Calculated properties

tetragonal Sr₂HgBi [P4/mmm] by r²SCAN+rVV10 -> D_calc 7.43 g/cm³, energy above the lowest-energy combination of other phases 42 meV per atom, cohesive energy per atom 2.66 eV per atom, density of states at the Fermi energy 0.22 per eV per atom
Cu2TiSe2Te [Imm2], +3% biaxial strain in the (001) plane by LDA (remark: doubtful: the gap is so narrow that the bands may be inverted) -> electron band mass 1.21 m_0
Ge3F8 [P21/c], electrons by r²SCAN + SOC -> maximum PF/τ at 300 K 17 ×10¹⁰ W/(m K² s), maximum PF/τ at 600 K 34 ×10¹⁰ W/(m K² s), maximum PF/τ at 900 K 42 ×10¹⁰ W/(m K² s)
tetragonal Zn₂Al₅P₉ [I4̄m2] by r2SCAN -> calculated bandgap 0.0 eV
LiEuO2 [Pnma] by r2SCAN -> B/G 2.29, compressional wave velocity 5.36 km s⁻¹, shear sound velocity 2.82 km s⁻¹, average sound speed v_avg 3.15 km s⁻¹, Debye temperature T_D 397 K, minimum phonon thermal conductivity 1.1 W/(m K)
hexagonal Ti₁₀Ga₃Sb₃ [P6̄2m] by r2SCAN -> formation energy -0.5 eV per atom
Nb₂B₃(010)/HfSiO₄(100) interface by r²SCAN+rVV10 (remark: this method failed a lab check: work of separation) -> interface separation energy 1.61 J/m²
monoclinic C₆H₄ClNO [P2₁], at 0.5 GPa by rVV10 (remark: doubtful: it relaxed to a cell whose proportions differ from the given one's by over 8%) -> electron band mass 2.96 m_0
triclinic (C₈H₆O₄)(C₄H₄N₂) [P1̄] by r²SCAN+rVV10 shifted to the HSE06 gap -> refractive index extrapolated to infinite wavelength 1.80, electronic contribution to the dielectric constant 3.23, optical constant n at 589 nm 1.85, static electronic birefringence 0.461, 589 nm birefringence 0.519, V-number 20
tetragonal LaPd₈Cu₄ [I4/mmm] by r2SCAN -> unscreened plasma frequency 3.72 eV, √⟨v_F²⟩ 4.83 ×10⁵ m/s, λ × ρ_0 17.9 ×10⁻¹⁶ Ω m², ħω_p,min 3.55 eV, max. plasma freq. 4.04 eV, resistivity scaling figure of merit ρλ for the best axis 14.8 ×10⁻¹⁶ Ω m²
orthorhombic CoPSe (cobalt phosphoselenide) [Pmn2₁] by HSE06 -> calculated minimum direct band gap 1.75 eV, calculated band gap including spin-orbit coupling 0.59 eV, calculated SOC-corrected minimum direct gap 1.75 eV
NH4LuP2O7 [P21/c] by r2SCAN -> V_zz at the N nucleus 0.53 ×10²¹ V/m², η of the EFG at N 0.41, absolute value of the nuclear quadrupole coupling constant of nitrogen 0.261 MHz, highest-frequency N NQR line 0.222 MHz, V_zz at the Lu nucleus 7.52 ×10²¹ V/m², η of the EFG at Lu 0.60
trigonal SrCa₂FeH₈ [P3̄m1] by r2SCAN -> m_h (∥ ab) 35 m_0, hole effective mass along c 12 m_0
orthorhombic MgSb [Pbca] by HSE06 -> electronic contribution to the dielectric constant 12.3, refractive index n 3.51, n_max − n_min 0.375, sub-bandgap reflectance 0.310, electronic polarizability 10.7 Å³ per formula unit
orthorhombic Ni₃V₂O₈ (nickel orthovanadate) [Cmce], at 600 K by r²SCAN+U -> median MFP of heat-carrying phonons 31 nm, median group velocity of heat-carrying phonons 3.6 km s⁻¹, median phonon scattering time for heat-carrying modes 8.8 ps
glassy Zn/Al-doped In₂O₃ (8 cation % Zn and 6 cation % Al) by r²SCAN with HSE06's shift (remark: a learned potential made the glass) -> index of refraction (n) for 633 nm light 2.117
monoclinic Li₂HfO₃ (lithium metahafnate) [C2/c], O interstitial by r²SCAN with HSE06 band edges -> trap level E_t − E_v (+/2+) 0.33 eV, trap depth E_c − E_t (+/2+) 5.69 eV, trap level E_t − E_v (0/+) 0.72 eV, trap depth E_c − E_t (0/+) 5.30 eV, trap level E_t − E_v (2-/-) 3.47 eV, trap depth E_c − E_t (2-/-) 2.55 eV
monoclinic Al(NH₃)₂F₃ [C2/m] by r²SCAN+rVV10 -> electron density-of-states effective mass 0.53 m_0, effective density of states for electrons at T = 300 K 9.7e+18 cm⁻³, energy separation between the two lowest conduction bands 3.24 eV, hole effective mass m_h* 1.5 m_0, hole DOS effective mass 1.8 m_0, N_v at 300 K 6e+19 cm⁻³
cubic Tl₄BiPa₃O₁₂ [Im3̄m] by r²SCAN + SOC -> r²SCAN bandgap including SOC 1.16 eV
monoclinic RbCr₂PaO₈ [C2/m] by r2SCAN -> N_v at 300 K 1.4e+20 cm⁻³, splitting between the top valence band and the next same-spin band 0.12 eV, separation of the valence-band edges of the two spin channels 2.31 eV
tetragonal Co₄Ni [I4/m] by PBEsol -> electron-phonon coupling strength in the minority spin channel 0.70, λ_tr (minority spin) 0.78
hexagonal Nb₄AlSnC₂ [P6̄m2], B replacing C, 1 in 8 by BEEF-vdW -> substitution energy 0.2 eV
triclinic C₉H₇FeO₄ [P1̄] by r²SCAN+rVV10 -> single-crystal elastic constant C11 32.0 GPa, single-crystal elastic constant C12 12.4 GPa, single-crystal elastic constant C13 6.5 GPa, single-crystal elastic constant C22 27.6 GPa, single-crystal elastic constant C23 8.8 GPa, single-crystal elastic constant C33 33.3 GPa
orthorhombic Zn₃S₂Se [Cmc2₁] by OFR2 (remark: doubtful: it includes the strain energy of another functional's geometry) -> formation energy -0.8 eV per atom
orthorhombic Sc₃HfAl₄ [Pmma] by r2SCAN -> magnitude of the Hf spin magnetic moment with spin-orbit coupling 0.28 μB
La3MnFeS7 [P63] by r2SCAN -> net magnetic moment μ 0.0 Bohr magnetons per atom
orthorhombic Mo₂N (dimolybdenum nitride) [Pmm2] by r2SCAN -> ρ × λ (worst axis) 34.1 ×10⁻¹⁶ Ω m²
trigonal Ru₇PtNi₂ [P3m1] by HSE06 -> density of states within about 0.2 eV of the Fermi energy 0.727 states/eV per atom
monoclinic SbAsTe₃ [C2/m] by r²SCAN+D3(BJ) -> average Te nearest-neighbor distance 2.801 Å
orthorhombic BiInTe [Pnma], (001)-oriented surface by r²SCAN+rVV10 -> surface ionisation energy 5.2 eV
tetragonal K₅LiO₂Po [P4/mmm] by PBEsol (remark: doubtful) -> direction-averaged optical dielectric constant 3.696, n_avg (long-wavelength limit, mean over directions) 1.922
monoclinic In₃AlNAs₃ [Cm] by PBEsol -> softest optical mode frequency at q = 0 (negative if unstable) 36.87 1/cm